First-principles data

DFT (r2SCAN) run on Ca3Au5 intermetallic in P-62m finished: ħω_p = 4.88 eV, square root of the mean-square Fermi velocity = 8.28 ×10⁵ m/s, ρ0 × λ = 17.9 ×10⁻¹⁶ Ω m², ωp,min = 4.64 eV, plasma frequency along the direction where it is highest = 5.00 eV, ρλ product along the best axis = 16.7 ×10⁻¹⁶ Ω m²
DFT (r2SCAN) run on BaNi2Si2 (barium nickel silicide) in Cmcm finished: ħω_p = 3.22 eV, square root of the mean-square Fermi velocity = 5.02 ×10⁵ m/s, ρ0 × λ = 24.7 ×10⁻¹⁶ Ω m², ωp,min = 2.88 eV, plasma frequency along the direction where it is highest = 3.40 eV, ρλ product along the best axis = 23.1 ×10⁻¹⁶ Ω m²
DFT (r2SCAN) run on Ni4ZnN (nickel zinc nitride) in C2/c finished: ħω_p = 2.94 eV, square root of the mean-square Fermi velocity = 2.44 ×10⁵ m/s, ρ0 × λ = 15.0 ×10⁻¹⁶ Ω m², ωp,min = 2.47 eV, plasma frequency along the direction where it is highest = 3.47 eV, ρλ product along the best axis = 11.0 ×10⁻¹⁶ Ω m²
DFT (r2SCAN) run on Co8Pt3 intermetallic in C2/m finished: ħω_p = 5.33 eV, square root of the mean-square Fermi velocity = 4.12 ×10⁵ m/s, ρ0 × λ = 9.70 ×10⁻¹⁶ Ω m², ωp,min = 5.04 eV, plasma frequency along the direction where it is highest = 5.61 eV, ρλ product along the best axis = 8.59 ×10⁻¹⁶ Ω m²
DFT (r2SCAN) run on La4NiPd3 in Pmm2 finished: ħω_p = 4.41 eV, square root of the mean-square Fermi velocity = 5.08 ×10⁵ m/s, ρ0 × λ = 13.4 ×10⁻¹⁶ Ω m², ωp,min = 3.61 eV, plasma frequency along the direction where it is highest = 5.09 eV, ρλ product along the best axis = 9.89 ×10⁻¹⁶ Ω m²
DFT (r2SCAN) run on Sc6FeGe2 (scandium iron germanide) in P-62m finished: ħω_p = 1.52 eV, square root of the mean-square Fermi velocity = 2.21 ×10⁵ m/s, ρ0 × λ = 51.7 ×10⁻¹⁶ Ω m², ωp,min = 1.09 eV, plasma frequency along the direction where it is highest = 2.12 eV, ρλ product along the best axis = 29.9 ×10⁻¹⁶ Ω m²
DFT (r2SCAN) run on GdZnSn2 intermetallic in P4/nmm finished: ħω_p = 4.40 eV, square root of the mean-square Fermi velocity = 6.89 ×10⁵ m/s, ρ0 × λ = 18.7 ×10⁻¹⁶ Ω m², ωp,min = 3.65 eV, plasma frequency along the direction where it is highest = 4.74 eV, ρλ product along the best axis = 16.9 ×10⁻¹⁶ Ω m²
DFT (r2SCAN) run on Mg2AgSn in P4/mmm finished: ħω_p = 8.48 eV, square root of the mean-square Fermi velocity = 13.2 ×10⁵ m/s, ρ0 × λ = 9.58 ×10⁻¹⁶ Ω m², ωp,min = 8.19 eV, plasma frequency along the direction where it is highest = 8.62 eV, ρλ product along the best axis = 9.40 ×10⁻¹⁶ Ω m²
DFT (r2SCAN) run on Ba2Pt4ZnSb3 in P-4m2 finished: ħω_p = 3.98 eV, square root of the mean-square Fermi velocity = 5.60 ×10⁵ m/s, ρ0 × λ = 18.9 ×10⁻¹⁶ Ω m², ωp,min = 3.05 eV, plasma frequency along the direction where it is highest = 4.36 eV, ρλ product along the best axis = 15.2 ×10⁻¹⁶ Ω m²
DFT (r2SCAN) run on Ca3MnN4 (calcium manganese nitride) in Pnma finished: ħω_p = 0.79 eV, square root of the mean-square Fermi velocity = 1.13 ×10⁵ m/s, ρ0 × λ = 97.4 ×10⁻¹⁶ Ω m², ωp,min = 0.73 eV, plasma frequency along the direction where it is highest = 0.85 eV, ρλ product along the best axis = 92.6 ×10⁻¹⁶ Ω m²
DFT (r2SCAN) run on SrCaCu2Zn2 in P-3m1 finished: ħω_p = 5.64 eV, square root of the mean-square Fermi velocity = 7.24 ×10⁵ m/s, ρ0 × λ = 12.2 ×10⁻¹⁶ Ω m², ωp,min = 3.68 eV, plasma frequency along the direction where it is highest = 6.40 eV, ρλ product along the best axis = 9.61 ×10⁻¹⁶ Ω m²
r2SCAN+rVV10 run on Pt3RhSe8 (platinum rhodium selenide) in R-3m finished: ħω_p = 2.22 eV, square root of the mean-square Fermi velocity = 3.56 ×10⁵ m/s, ρ0 × λ = 39.1 ×10⁻¹⁶ Ω m², ωp,min = 1.51 eV, plasma frequency along the direction where it is highest = 2.50 eV, ρλ product along the best axis = 31.5 ×10⁻¹⁶ Ω m²
DFT (r2SCAN) run on CaHf2TiN4 (calcium hafnium titanium nitride) in Imma finished: ħω_p = 4.06 eV, square root of the mean-square Fermi velocity = 5.08 ×10⁵ m/s, ρ0 × λ = 16.2 ×10⁻¹⁶ Ω m², ωp,min = 3.73 eV, plasma frequency along the direction where it is highest = 4.54 eV, ρλ product along the best axis = 13.5 ×10⁻¹⁶ Ω m²
DFT (r2SCAN) run on La2Ir9B6 (lanthanum iridium boride) in P6/mmm finished: ħω_p = 3.89 eV, square root of the mean-square Fermi velocity = 6.00 ×10⁵ m/s, ρ0 × λ = 21.9 ×10⁻¹⁶ Ω m², ωp,min = 3.35 eV, plasma frequency along the direction where it is highest = 4.13 eV, ρλ product along the best axis = 19.9 ×10⁻¹⁶ Ω m²
DFT (r2SCAN) run on Y2Nb2Ge2C in I4/mmm finished: ħω_p = 3.08 eV, square root of the mean-square Fermi velocity = 3.69 ×10⁵ m/s, ρ0 × λ = 21.0 ×10⁻¹⁶ Ω m², ωp,min = 3.04 eV, plasma frequency along the direction where it is highest = 3.10 eV, ρλ product along the best axis = 19.6 ×10⁻¹⁶ Ω m²
DFT (r2SCAN) run on HfCoSn intermetallic in P-62m finished: ħω_p = 2.09 eV, square root of the mean-square Fermi velocity = 3.59 ×10⁵ m/s, ρ0 × λ = 42.9 ×10⁻¹⁶ Ω m², ωp,min = 0.83 eV, plasma frequency along the direction where it is highest = 3.42 eV, ρλ product along the best axis = 16.1 ×10⁻¹⁶ Ω m²
DFT (r2SCAN) run on Pd8PTe2 in C2/m finished: ħω_p = 3.68 eV, square root of the mean-square Fermi velocity = 4.39 ×10⁵ m/s, ρ0 × λ = 16.8 ×10⁻¹⁶ Ω m², ωp,min = 2.68 eV, plasma frequency along the direction where it is highest = 4.10 eV, ρλ product along the best axis = 13.9 ×10⁻¹⁶ Ω m²
DFT (r2SCAN) run on La3Sn intermetallic in Pm-3m finished: ħω_p = 4.01 eV, square root of the mean-square Fermi velocity = 3.92 ×10⁵ m/s, ρ0 × λ = 12.8 ×10⁻¹⁶ Ω m², degree of transport spin polarisation = -11 %
DFT (r2SCAN) run on La2MgPt3Sn4 intermetallic in P-4m2 finished: ħω_p = 4.33 eV, square root of the mean-square Fermi velocity = 6.76 ×10⁵ m/s, ρ0 × λ = 18.5 ×10⁻¹⁶ Ω m², ωp,min = 3.16 eV, plasma frequency along the direction where it is highest = 4.81 eV, ρλ product along the best axis = 15.3 ×10⁻¹⁶ Ω m²
DFT (r2SCAN) run on Hf2WAl intermetallic in P4/mmm finished: ħω_p = 4.28 eV, square root of the mean-square Fermi velocity = 5.30 ×10⁵ m/s, ρ0 × λ = 14.6 ×10⁻¹⁶ Ω m², ωp,min = 3.40 eV, plasma frequency along the direction where it is highest = 4.66 eV, ρλ product along the best axis = 12.4 ×10⁻¹⁶ Ω m²
DFT (r2SCAN) run on YAuGa intermetallic in Imm2 finished: ħω_p = 3.97 eV, square root of the mean-square Fermi velocity = 6.46 ×10⁵ m/s, ρ0 × λ = 21.4 ×10⁻¹⁶ Ω m², ωp,min = 3.76 eV, plasma frequency along the direction where it is highest = 4.15 eV, ρλ product along the best axis = 16.2 ×10⁻¹⁶ Ω m²
DFT (r2SCAN) run on Cr4GeAsN2 in P-6m2 finished: ħω_p = 2.41 eV, square root of the mean-square Fermi velocity = 4.35 ×10⁵ m/s, ρ0 × λ = 38.1 ×10⁻¹⁶ Ω m², ωp,min = 0.89 eV, plasma frequency along the direction where it is highest = 2.88 eV, ρλ product along the best axis = 26.6 ×10⁻¹⁶ Ω m²
DFT (r2SCAN) run on LaRuRh2Ga4 in R-3m finished: ħω_p = 3.94 eV, square root of the mean-square Fermi velocity = 5.29 ×10⁵ m/s, ρ0 × λ = 17.5 ×10⁻¹⁶ Ω m², ωp,min = 1.98 eV, plasma frequency along the direction where it is highest = 4.62 eV, ρλ product along the best axis = 12.8 ×10⁻¹⁶ Ω m²
DFT (r2SCAN) run on YPtIn5 intermetallic in P4/mmm finished: ħω_p = 5.50 eV, square root of the mean-square Fermi velocity = 8.61 ×10⁵ m/s, ρ0 × λ = 14.6 ×10⁻¹⁶ Ω m², ωp,min = 4.13 eV, plasma frequency along the direction where it is highest = 6.07 eV, ρλ product along the best axis = 12.2 ×10⁻¹⁶ Ω m²
DFT (r2SCAN) run on NaCeRhH6 in F-43m finished: ħω_p = 2.14 eV, square root of the mean-square Fermi velocity = 2.62 ×10⁵ m/s, ρ0 × λ = 29.0 ×10⁻¹⁶ Ω m²
DFT (r2SCAN) run on Sr2ScPd7P3 in I-4m2 finished: ħω_p = 3.07 eV, square root of the mean-square Fermi velocity = 4.27 ×10⁵ m/s, ρ0 × λ = 23.6 ×10⁻¹⁶ Ω m², ωp,min = 1.24 eV, plasma frequency along the direction where it is highest = 3.65 eV, ρλ product along the best axis = 16.7 ×10⁻¹⁶ Ω m²
DFT (r2SCAN) run on NdNi2P2 (neodymium nickel phosphide) in I4/mmm finished: ħω_p = 4.42 eV, square root of the mean-square Fermi velocity = 5.71 ×10⁵ m/s, ρ0 × λ = 14.6 ×10⁻¹⁶ Ω m², ωp,min = 4.19 eV, plasma frequency along the direction where it is highest = 4.84 eV, ρλ product along the best axis = 12.1 ×10⁻¹⁶ Ω m²
DFT (r2SCAN) run on HfCu4Zn4 in I4/mmm finished: ħω_p = 5.49 eV, square root of the mean-square Fermi velocity = 7.34 ×10⁵ m/s, ρ0 × λ = 12.5 ×10⁻¹⁶ Ω m², ωp,min = 4.27 eV, plasma frequency along the direction where it is highest = 7.34 eV, ρλ product along the best axis = 7.59 ×10⁻¹⁶ Ω m²
DFT (r2SCAN) run on NbVPd in P-1 finished: ħω_p = 4.41 eV, square root of the mean-square Fermi velocity = 3.63 ×10⁵ m/s, ρ0 × λ = 9.94 ×10⁻¹⁶ Ω m², ωp,min = 3.77 eV, plasma frequency along the direction where it is highest = 5.28 eV, ρλ product along the best axis = 6.70 ×10⁻¹⁶ Ω m²
DFT (r2SCAN) run on MnCo8 in I4/mmm finished: ħω_p = 6.26 eV, square root of the mean-square Fermi velocity = 5.31 ×10⁵ m/s, ρ0 × λ = 9.02 ×10⁻¹⁶ Ω m², ωp,min = 6.14 eV, plasma frequency along the direction where it is highest = 6.49 eV, ρλ product along the best axis = 6.86 ×10⁻¹⁶ Ω m²
r2SCAN+rVV10 run on InHfS2 (indium hafnium sulfide) in P3m1 finished: ħω_p = 4.29 eV, square root of the mean-square Fermi velocity = 6.28 ×10⁵ m/s, ρ0 × λ = 18.2 ×10⁻¹⁶ Ω m², ωp,min = 1.74 eV, plasma frequency along the direction where it is highest = 5.11 eV, ρλ product along the best axis = 13.0 ×10⁻¹⁶ Ω m²
DFT (r2SCAN) run on La2PdSi (lanthanum palladium silicide) in Amm2 finished: ħω_p = 1.70 eV, square root of the mean-square Fermi velocity = 2.36 ×10⁵ m/s, ρ0 × λ = 45.1 ×10⁻¹⁶ Ω m², ωp,min = 1.22 eV, plasma frequency along the direction where it is highest = 2.13 eV, ρλ product along the best axis = 32.3 ×10⁻¹⁶ Ω m²